{"compound": "monoclinic ordered HfSe1.25S0.75", "space_group": "Pm", "method": "rVV10", "m_h* (harmonic average over directions) [m_e]": 0.288, "G_H [GPa]": 19.09, "E_VRH [GPa]": 48.71, "ΔE_mix vs. R-3m HfS2 and R-3m HfSe2 [meV per atom]": 3.084, "Voigt-Reuss-Hill Poisson ratio ν_VRH": 0.276}
{"compound": "tetragonal Ni2ZnGa", "space_group": "P4/mmm", "method": "DFT-r2SCAN", "unscreened plasma frequency [eV]": 6.65, "RMS Fermi velocity [×10⁵ m/s]": 6.17, "ρλ [×10⁻¹⁶ Ω m²]": 7.23, "minimum plasma frequency [eV]": 6.42, "largest principal plasma frequency [eV]": 7.08, "resistivity scaling figure of merit ρλ for the best axis [×10⁻¹⁶ Ω m²]": 7.11}
{"compound": "monoclinic SrNiTiS3", "space_group": "P2_1/m", "method": "DFT-r2SCAN", "elastic tensor component C44 [GPa]": 44.6, "elastic tensor component C55 [GPa]": 39.9, "elastic tensor component C66 [GPa]": 65.7, "elastic tensor component C15 [GPa]": -11.7, "elastic tensor component C25 [GPa]": 0.3, "elastic tensor component C35 [GPa]": 8.3}
{"compound": "triclinic Ta4Nb7", "space_group": "P-1", "method": "DFT-r2SCAN", "E_form [eV atom⁻¹]": 0.0}
{"compound": "orthorhombic PbGa4O7", "space_group": "Pmn2_1", "method": "DFT-r2SCAN", "high-frequency dielectric constant ε_∞ (r2SCAN)": 3.56}
{"compound": "orthorhombic YAl", "space_group": "Cmcm", "method": "DFT-r2SCAN", "square root of the a-axis mean-square displacement of Y at 298 K [Å]": 0.092, "RMS atomic displacement (Y, b axis, 298 K) [Å]": 0.086, "rms thermal displacement of Y atoms parallel to c at 298 K [Å]": 0.097, "square root of the a-axis mean-square displacement of Al at 298 K [Å]": 0.102, "RMS atomic displacement (Al, b axis, 298 K) [Å]": 0.092, "rms thermal displacement of Al atoms parallel to c at 298 K [Å]": 0.086}
{"compound": "La2NiRuO6", "space_group": "P21/c", "system": "(001) surface, ending in 2 O over NiRu, from the bulk band edges", "method": "DFT-HSE06", "CBM depth below vacuum [eV]": 3.7}
{"compound": "WOs9", "space_group": "P63/mmc", "system": "(10-10) surface", "method": "DFT-r2SCAN", "electron work function [eV]": 5.0}